cubic HfS₂ (hafnium sulfide) [Pa3̄] was studied in DFT (LDA), where its ΔE vs. 1T structure equals 256.8 meV per atom.